DFT results

Q: What does r²SCAN give for La3CoAg [C2/m]?
A: The spectral reflectance R(λ) at 450 nm is 57 %, the spectral reflectance R(λ) at 550 nm is 58 %, the spectral reflectance R(λ) at 633 nm is 60 % and the spectral reflectance R(λ) at 650 nm is 61 %.

Q: What does r²SCAN give for Nb2WMo8 [C2/m]?
A: The spectral reflectance R(λ) at 450 nm is 59 %, the spectral reflectance R(λ) at 550 nm is 59 %, the spectral reflectance R(λ) at 633 nm is 61 % and the spectral reflectance R(λ) at 650 nm is 61 %.

Q: What does r²SCAN give for Sr3In2Si4 [C2/m]?
A: The spectral reflectance R(λ) at 450 nm is 51 %, the spectral reflectance R(λ) at 550 nm is 48 %, the spectral reflectance R(λ) at 633 nm is 47 % and the spectral reflectance R(λ) at 650 nm is 47 %.

Task: estimate the r²SCAN result for La8AgGa2 [C2/m].
Answer: spectral reflectance R(λ) at 450 nm 64 %, spectral reflectance R(λ) at 550 nm 65 %, spectral reflectance R(λ) at 633 nm 65 % and spectral reflectance R(λ) at 650 nm 65 %

Task: estimate the r²SCAN result for Pd3Cu2Ga [Cmmm].
Answer: spectral reflectance R(λ) at 450 nm 53 %, spectral reflectance R(λ) at 550 nm 59 %, spectral reflectance R(λ) at 633 nm 60 % and spectral reflectance R(λ) at 650 nm 60 %

Q: What does r²SCAN give for Y2Pt2Zn [Immm]?
A: The spectral reflectance R(λ) at 450 nm is 38 %, the spectral reflectance R(λ) at 550 nm is 53 %, the spectral reflectance R(λ) at 633 nm is 59 % and the spectral reflectance R(λ) at 650 nm is 60 %.

Q: What does r²SCAN give for TiPd9Sb2 [P4/mmm]?
A: The spectral reflectance R(λ) at 450 nm is 59 %, the spectral reflectance R(λ) at 550 nm is 62 %, the spectral reflectance R(λ) at 633 nm is 62 % and the spectral reflectance R(λ) at 650 nm is 61 %.

Task: estimate the r²SCAN result for ordered BaGe0.5Si0.5 [Amm2].
Answer: spectral reflectance R(λ) at 450 nm 42 %, spectral reflectance R(λ) at 550 nm 38 %, spectral reflectance R(λ) at 633 nm 39 % and spectral reflectance R(λ) at 650 nm 40 %

Task: estimate the r²SCAN result for Pd7Ge [Fm-3m].
Answer: spectral reflectance R(λ) at 450 nm 55 %, spectral reflectance R(λ) at 550 nm 67 %, spectral reflectance R(λ) at 633 nm 70 % and spectral reflectance R(λ) at 650 nm 70 %

Task: estimate the r²SCAN result for SrCoNiAs2 [I-4m2].
Answer: spectral reflectance R(λ) at 450 nm 30 %, spectral reflectance R(λ) at 550 nm 40 %, spectral reflectance R(λ) at 633 nm 52 % and spectral reflectance R(λ) at 650 nm 53 %

Q: What does r²SCAN+rVV10 give for GaSnSe2 [I4/mcm]?
A: The spectral reflectance R(λ) at 450 nm is 30 %, the spectral reflectance R(λ) at 550 nm is 32 %, the spectral reflectance R(λ) at 633 nm is 31 % and the spectral reflectance R(λ) at 650 nm is 32 %.

Task: estimate the r²SCAN result for TiTaB3 [Cmcm].
Answer: spectral reflectance R(λ) at 450 nm 49 %, spectral reflectance R(λ) at 550 nm 51 %, spectral reflectance R(λ) at 633 nm 53 % and spectral reflectance R(λ) at 650 nm 54 %

Task: estimate the r²SCAN result for LaIrPdSn2 [P21/m].
Answer: spectral reflectance R(λ) at 450 nm 40 %, spectral reflectance R(λ) at 550 nm 43 %, spectral reflectance R(λ) at 633 nm 50 % and spectral reflectance R(λ) at 650 nm 52 %

Q: What does r²SCAN give for Hf2ZrSb [Cmcm]?
A: The spectral reflectance R(λ) at 450 nm is 49 %, the spectral reflectance R(λ) at 550 nm is 53 %, the spectral reflectance R(λ) at 633 nm is 58 % and the spectral reflectance R(λ) at 650 nm is 58 %.

Task: estimate the r²SCAN result for Ta5RuRh4 [P4/mmm].
Answer: spectral reflectance R(λ) at 450 nm 56 %, spectral reflectance R(λ) at 550 nm 56 %, spectral reflectance R(λ) at 633 nm 53 % and spectral reflectance R(λ) at 650 nm 52 %

Task: estimate the r²SCAN result for Cu6AlSn [Pmm2].
Answer: spectral reflectance R(λ) at 450 nm 54 %, spectral reflectance R(λ) at 550 nm 33 %, spectral reflectance R(λ) at 633 nm 72 % and spectral reflectance R(λ) at 650 nm 77 %